DFT results

1. tetragonal MgNiO$_2$ in I4$_1$/amd, no. 141, temperature: 300, mass of: Mg, mass: 58.7: Boltzmann equation in r²SCAN+U, with Mg's mass set to 58.7 (remark: without scattering by spins) lattice thermal conductivity along b at 300 K by the Boltzmann equation in r2SCAN+U, with one element's mass changed 38.71 W/(m K), lattice thermal conductivity along c at 300 K by the Boltzmann equation in r2SCAN+U, with one element's mass changed 37.57 W/(m K)